First-principles data

| compound | symmetry | system | functional | remark | result |
|---|---|---|---|---|---|
| amorphous Al-Hf-O-N (cation ratio Al:Hf = 64:36, N/(N+O) = 0.31) | - | - | r2SCAN with HSE06's shift | a learned potential made the glass | calculated Eg (Tauc) 4.192 eV; n(633 nm) 2.030 |
| LaRh2As2 | I4/mmm | - | r2SCAN | - | real permittivity ε′ at 633 nm 0.18; dielectric loss factor ε″ at 633 nm wavelength 15 |
| InGa5P6 | Pmm2 | +0.75% [100]/[010] shear strain | PBEsol | - | mean nearest-neighbour (NN) spacing 2.367 angstrom; minimum distance from In to its nearest neighbors 2.497 angstrom; maximum first-shell bond length around indium 2.521 angstrom |
| HfSnS4 | P2/m | - | r2SCAN+rVV10 | - | per-axis rms displacement of Hf atoms from equilibrium at 298 K 0.115 angstrom; per-axis rms displacement of Sn atoms from equilibrium at 298 K 0.116 angstrom; per-axis rms displacement of S atoms from equilibrium at 298 K 0.102 angstrom |
| LaAu2ZnSn | P4/nmm | - | PBEsol | - | formation energy from the elements -0.62 eV per atom |
| NiCr2S4 | Fd-3m | - | r2SCAN | - | mean Bader charge on nickel atoms 0.72 e; mean Bader charge on chromium atoms 1.39 e; mean Bader charge on sulfur atoms -0.88 e |
| Cs3Na2CuAs2 | P63/mmc | - | r2SCAN+rVV10 | - | magnitude of the Cu quadrupole coupling constant 59.3 MHz; highest nuclear quadrupole resonance frequency of copper 29.7 MHz; zz component of the As electric-field-gradient tensor in its principal axis system -3.00 ×10²¹ V/m²; EFG asymmetry (As) 0.00; magnitude of the As quadrupole coupling constant 22.6 MHz; highest nuclear quadrupole resonance frequency of arsenic 11.3 MHz |
| MgBe2P2 | P-3m1 | hole-type charge carriers | r2SCAN+SOC | The undoped crystal's own electrons and holes change the coefficient by 10 μV/K or more up to 10¹⁸ per cm³ at 900 K, and the second set's often at heavier doping and lower temperature too. Those values hang on the gap, and on giving electrons and holes the same relaxation time. r2SCAN usually makes a gap too narrow. HSE06 gives these bands a gap of 1.26 eV | peak relaxation-time-normalized power factor at 300 K 7.9 ×10¹⁰ W/(m K² s); peak relaxation-time-normalized power factor at 600 K 23 ×10¹⁰ W/(m K² s); peak relaxation-time-normalized power factor at 900 K 47 ×10¹⁰ W/(m K² s) |
| amorphous Zr84Al16 oxide | - | - | r2SCAN+rVV10 | a learned potential made the glass | mass density ρm 5.16 g/cm^3 |
| CaHOBr | P63mc | in the SrHOBr lattice | LAK | - | calculated lowest direct band-gap energy E_dir 4.596 eV |
| amorphous zirconium-oxygen (33.3 at.% Zr and 66.7 at.% O) | - | Be_Zr defect, site-averaged | r2SCAN | the same calculation in HSE06 failed its lab check; a learned potential made the glass | (0/-) level relative to the valence band maximum 1.19 eV; (-/2-) level relative to the valence band maximum 0.36 eV; (0/2-) level relative to the valence band maximum 0.77 eV |
| NiSe2O5 | Pbcn | - | r2SCAN+U | - | me* 1.30 m0 |